Simulation summary

| Crystal | Space group | Functional | Result |
|---|---|---|---|
| Ni2NF | P-4m2, #115 | GGA-PBEsol | unit-cell volume 40.20 Å³; number of formula units Z 1; volume per atom 10.05 Å³ |
| BiThTe | P4/nmm, #129 | vdW-DF-cx | unit-cell volume (6 atoms) 183.0 Å³; volume per atom 30.50 Å³ |